With hybrid DFT (HSE06), we obtain for trigonal HgTe (P3221, no. 154) (-2% (11-20) biaxial strain) a theoretical smallest direct gap of 1.245 eV, an energy relative to the unstrained cell of 3.360 meV/atom and a mean in-plane stress, positive in tension of -0.781 GPa. When unstrained HgTe (F-43m) is measured, the band gap is 0.0 eV (300 K).
Calculations on orthorhombic AgSnIrS3 (Cmcm, no. 63) with DFT (r2SCAN) yield an electrons per atom (filled shells, Ag 4d) of 9.8, a band centre from the Fermi level (filled shells, Ag 4d) of -4.06 eV, an electrons per atom (filled shells, Sn 5s) of 1.5, a band centre from the Fermi level (filled shells, Sn 5s) of -6.71 eV, an electrons per atom (filled shells, Sn 5p) of 2.2 and an electrons per atom (filled shells, Ir 5d) of 7.5.
With DFT (r2SCAN), we obtain for monoclinic Ca2(O2)F2 (C2/m, no. 12) a shear modulus of 44.9 GPa, a Young's modulus of 116 GPa, a Poisson ratio of 0.29, a density of 3.18 g/cm³, a hydrostatic bulk modulus of 94.3 GPa and a universal anisotropy index of 0.41.
Calculations on tetragonal ScTiRh (P4/nmm, no. 129) with DFT (r2SCAN) yield a resistivity times mean free path along worst axis of 32.4 ×10⁻¹⁶ Ω m² and a spin polarisation of current of 23 %.
With r2SCAN+rVV10, we obtain for the (21-2) surface of Ag2NOF7 (P1) a surface energy of 0.22 J/m².
With DFT (r2SCAN), we obtain for monoclinic Tl2MoO6 (P2/c, no. 13) a volume of 13.3 Å³ per atom.
Calculations on the (120) surface of orthorhombic TiPdPb (Fmm2, no. 42) with DFT (r2SCAN) (remark: may be polar) yield a surface energy of 1.36 J/m².
With DFT (r2SCAN), we obtain for HfMo2Mn (Cm) an energy of formation of -0.01 eV per atom.
Calculations on tetragonal CsPbInBr4 (I4mm, no. 107) with r2SCAN+rVV10 yield an energy above hull of 106 meV/atom, a cohesive energy of 2.95 eV/atom, a density of 4.40 g/cm³ and a formation energy with spin-orbit coupling of -1.134 eV/atom.
Calculations on rhombohedral KClF2 (R-3m, no. 166) with DFT (PBEsol) yield a lowest optical phonon at the zone centre (negative if imaginary) of 92.95 cm⁻¹, a mean electronic relative permittivity of 2.085, a long-wavelength refractive index (mean over directions) of 1.444 and a birefringence (extraordinary less ordinary index) of 0.264.
Calculations on monoclinic ScAlPAs (Cm, no. 8) with hybrid DFT (HSE06) yield a theoretical smallest direct gap of 0.743 eV and a median energy of the optical transitions of 3.562 eV.
Calculations on cubic V7Ge (Pm-3, no. 200) with DFT (r2SCAN) yield a states at the Fermi level of 0.88 per eV per atom.
Calculations on orthorhombic La3Ir4Zn4 (Immm, no. 71) with DFT (r2SCAN) yield a nearest neighbours (Ir–Ir) of 2.60 Å, a nearest neighbours (Ir–Zn) of 2.60 Å and a nearest neighbours (La–Ir) of 3.03 Å.
Calculations on cubic Mg3HgSe4 (P-43m, no. 215) with r2SCAN+rVV10 (remark: without LO-TO splitting) yield a top optical phonon of 302 cm⁻¹.
Calculations on tetragonal C10H6Cl6N2Zn (P-4b2, no. 117) with r2SCAN+rVV10 (remark: without LO-TO splitting) yield a top optical phonon of 3205 cm⁻¹.
With DFT (r2SCAN), we obtain for monoclinic MoO3 (Pc, no. 7) (T = 300 K) a frequency below which heat is carried in 100 nm grains (50%) of 92 cm-1 and a frequency below which heat is carried in 100 nm grains (90%) of 304 cm-1.
With r2SCAN with HSE06 band edges, we obtain for Ce_Lu in orthorhombic Lu2Mo3O12 (under the most favorable growth conditions for the defect) a formation energy with Fermi level at valence band top (charge +1) of -2.80 eV, a formation energy with Fermi level at valence band top (charge 0) of 0.37 eV and a formation energy with Fermi level at valence band top (charge -1) of 6.12 eV.
Calculations on hexagonal VCrIr6 (P-6m2, no. 187) with DFT (r2SCAN) yield an electrons per atom (filled shells, V 3d) of 3.9, a band centre from the Fermi level (filled shells, V 3d) of -2.62 eV, an electrons per atom (filled shells, Cr 3d) of 5.1, a band centre from the Fermi level (filled shells, Cr 3d) of -2.61 eV, an electrons per atom (filled shells, Ir 5d) of 7.8 and a band centre from the Fermi level (filled shells, Ir 5d) of -3.95 eV.
With r2SCAN+rVV10, we obtain for rhombohedral Cs2B12Br12 (R-3, no. 148) an electron mass (in the ab plane) of 0.74 m_e and an electron mass (along c) of 1.2 m_e.
Calculations on Mg2Pb5S5Se2 (Cm) (-2% uniaxial strain along [010]) with hybrid DFT (HSE06) yield a theoretical smallest direct gap of 1.292 eV.
Calculations on H_i in orthorhombic GaVO4 (Cmcm, no. 63) with hybrid DFT (HSE06) yield a transition level above valence band (+1/0) of 2.91 eV and a transition level below conduction band (+1/0) of 1.85 eV.
Calculations on RbPbCo2Cl8 (R-3) with DFT (r2SCAN) yield a mean spins with what they induce (Co) of 3.49 μB.
Calculations on face-centered cubic Au(111)/tetragonal TaO2(100) with r2SCAN+rVV10 yield a work of separation of 0.863 J/m², a shortest distance across of 2.82 Å and a contact potential of 0.988 eV.
With r2SCAN+rVV10 shifted to the HSE06 gap, we obtain for Rb2NaInI4 (P2/m) an onset of direct absorption at 1 per μm of 3.56 eV, a theoretical onset above band gap of 0.18 eV, an onset of direct absorption at 10 per μm of 3.94 eV, a direct absorption at 589 nm of 0.00 per μm and an efficiency of an ideal solar cell 0.5 μm thick by direct absorption of 1.0 %.
Calculations on holes in orthorhombic Ba4AgAuO6 (Cmcm, no. 63) with r2SCAN+SOC yield a highest power factor over relaxation time (300 K) of 7.9 ×10¹⁰ W/(m K² s), a highest power factor over relaxation time (600 K) of 17 ×10¹⁰ W/(m K² s) and a highest power factor over relaxation time (900 K) of 21 ×10¹⁰ W/(m K² s).
Calculations on AgCu5F12 (P-1) with r2SCAN+U yield an energy above hull of 9 meV/atom and a density of 5.03 g/cm³.
With DFT (r2SCAN), we obtain for double perovskite Ba2YNbO6 a density of 6.06 g/cm³, an energy above competing phases of -68 meV/atom and a cohesive energy of 6.56 eV/atom. As measured, it has a density of 6.11 g/cm³.
With DFT (r2SCAN), we obtain for Mn4CoNi3Ge4 (Pm) an elastic constant (C11) of 170 GPa, an elastic constant (C12) of 81.5 GPa, an elastic constant (C13) of 81.8 GPa, an elastic constant (C22) of 154 GPa, an elastic constant (C23) of 97.6 GPa and an elastic constant (C33) of 234 GPa.
With hybrid DFT (HSE06), we obtain for triclinic TlAg2TcBr8 (P-1, no. 2) a theoretical least direct gap of 0.66 eV.
Calculations on La2Pt2Te (P4/mbm) with r2SCAN+rVV10 yield a bulk modulus of 89 GPa.
Calculations on triclinic Cs2Pu3O8(TeO3)2 (P-1, no. 2) with DFT (r2SCAN) yield an energy of formation of -2.24 eV per atom.
Calculations on monoclinic La2(CN2)3 (C2/m, no. 12) with DFT (r2SCAN) yield a shear modulus of 29.5 GPa, a Young's modulus of 79.8 GPa, a Poisson ratio of 0.35, a density of 4.00 g/cm³, a hydrostatic bulk modulus of 79.9 GPa and a universal anisotropy index of 2.1.